r²SCAN run on SbAlPAs (P3m1, #156) finished: cell volume (Z = 3) = 330.8 Å³
vdW-DF-cx run on In4C2Sn (R3m) finished: cell volume (hexagonal axes) = 456.8 Å³, number of formula units Z = 3
r²SCAN run on LaYMgO4 (Pbcm) finished: cell volume (Z = 4) = 373.0 Å³
BEEF-vdW run on Mg3Ni2In2 (R-3m) finished: cell volume (hexagonal axes) = 385.8 Å³, number of atoms in the cell = 21
PBEsol+D3(BJ) run on CsNO (Amm2, #38) finished: cell volume = 115.1 Å³, number of formula units Z = 2, volume per atom = 19.19 Å³
r²SCAN+rVV10 run on BaTh2P3 (P63/mmc, #194) finished: cell volume (Z = 2) = 334.2 Å³, volume per atom = 27.85 Å³
r²SCAN run on AgBr (F-43m) finished: cell volume = 243.6 Å³, number of formula units Z = 4
r²SCAN+rVV10 run on rock-salt KCl (Fm-3m) finished: cell volume (Z = 4) = 242.3 Å³